Computed values

Crystal & Symmetry & Method & Result \\
\hline
Ba2MnZn2Sb2O2 & I4/mmm & r²SCAN+rVV10 & volume of the unit cell 379.7 Å³; number of atoms in the cell 18; volume per atom 21.10 Å³ \\
Sn3GeO4 & Cm & LDA & volume of the unit cell 256.2 Å³; number of formula units Z 2; volume per atom 16.01 Å³ \\
Zn5NiO6 & C2/m & r²SCAN+rVV10 & volume of the unit cell 228.4 Å³; number of atoms in the cell 24 \\
TaNO & I41md & optB88-vdW & volume of the unit cell (12 atoms) 159.9 Å³ \\
CuIn & Cmcm & r2SCAN & volume of the unit cell (Z = 4) 139.6 Å³; volume per atom 17.45 Å³ \\
NaTl2PaBr8 & P2/m & r²SCAN+rVV10 & volume of the unit cell 442.6 Å³; number of formula units Z 1 \\
GeSi7 & P3m1 & MACE-MPA-0 (machine-learned potential) & volume of the unit cell 167.0 Å³; number of formula units Z 1; volume per atom 20.88 Å³ \\
Sc9Ti4N14 & P-1 & r2SCAN & volume of the unit cell (27 atoms) 299.7 Å³ \\
InAlPAs & Cc & PET-OMat-S (machine-learned potential) & volume of the unit cell 396.2 Å³; number of formula units Z 4; volume per atom 24.76 Å³ \\
Rb2Pb2Te3 & I213 & r2SCAN & volume of the unit cell (Z = 4) 1361 Å³ \\
ReW2Ni12 & I4/m & r2SCAN & volume of the unit cell 338.6 Å³; number of atoms in the cell 30; volume per atom 11.29 Å³ \\
CeTcPH & P4/nmm & r2SCAN & volume of the unit cell (8 atoms) 126.1 Å³; volume per atom 15.76 Å³ \\
CdZnSe2 & P63mc & PBE & volume of the unit cell 213.2 Å³; number of formula units Z 2; volume per atom 26.64 Å³ \\
FrSrSb & P-6m2 & r²SCAN+rVV10 & volume of the unit cell 156.9 Å³; number of atoms in the cell 3 \\
Zr2CuIn3 & Cm & r2SCAN & volume of the unit cell 246.0 Å³; number of atoms in the cell 12 \\
Lu2C3N6 & C2/m & SevenNet-0 (machine-learned potential) & volume of the unit cell (22 atoms) 267.8 Å³; volume per atom 12.17 Å³ \\